DFT results

1. BaCrS$_{3}$ (Pnma): r2SCAN meta-GGA compression modulus 49 GPa
2. MgSnBr$_{6}$ (P312): PET-MAD-S 1.6 (machine-learned potential) compression modulus 32 GPa
3. Nb$_{7}$Ru (I4/mmm): GFN1-xTB (tight binding) compression modulus 118 GPa
4. BaNiCuGa (R3m): r2SCAN meta-GGA compression modulus 62 GPa
5. TaNiSi (P-62m): MACE-MPA-0 (machine-learned potential) compression modulus 209 GPa
6. NbCuGe (P4/nmm): r2SCAN meta-GGA compression modulus 179 GPa
7. C$_{10}$H$_{9}$Mo$_{2}$N$_{3}$O$_{8}$ (P-1): r²SCAN+rVV10 compression modulus 23 GPa
8. Cd$_{2}$Si$_{2}$P$_{3}$Sb (C2): DFT (PBEsol) compression modulus 72 GPa
9. La$_{2}$Ni$_{2}$GeSi (P-6m2): r2SCAN meta-GGA compression modulus 94 GPa
10. AgZn2AlTe4 (I-42m): r²SCAN+rVV10 compression modulus 51 GPa
11. BaAgAs (P-6m2): r²SCAN+rVV10 compression modulus 53 GPa
12. cubic sodium tetraselenoantimonate: r²SCAN+rVV10 compression modulus 24 GPa
13. Ba$_{2}$YHfO$_{6}$ (Fm-3m): r2SCAN meta-GGA compression modulus 128 GPa
14. LiSrBi (Pnma): r²SCAN+rVV10 compression modulus 33 GPa
15. Be$_{2}$SnGeP$_{4}$ (I-4): PET-OMat-S+D3(BJ) (machine-learned potential) compression modulus 83 GPa
16. Ba$_{5}$Sn$_{4}$ (C2/m): r2SCAN meta-GGA compression modulus 27 GPa
17. Sn$_{5}$S$_{3}$Se$_{2}$ (C2/m): DFT (PBEsol) compression modulus 59 GPa
18. YHfFe$_{4}$ (F-43m): r2SCAN meta-GGA compression modulus 124 GPa
19. Cd$_{5}$HgS$_{3}$Te$_{2}$Se (Cm): PET-OMAD-S (machine-learned potential) compression modulus 50 GPa
20. Ba4AgTa3O12 (Im-3m): r2SCAN meta-GGA compression modulus 144 GPa
21. Rb$_{2}$(NH$_{3}$)$_{2}$C$_{2}$ (C2/m): r2SCAN meta-GGA compression modulus 19 GPa
22. Ba$_{2}$Au$_{3}$Ga$_{4}$Sn (P-4m2): r2SCAN meta-GGA compression modulus 65 GPa
23. Mg$_{3}$RhZn (Pmmn): r2SCAN meta-GGA compression modulus 66 GPa
24. U$_{4}$Os$_{7}$Be$_{6}$ (Im-3m): r2SCAN meta-GGA compression modulus 195 GPa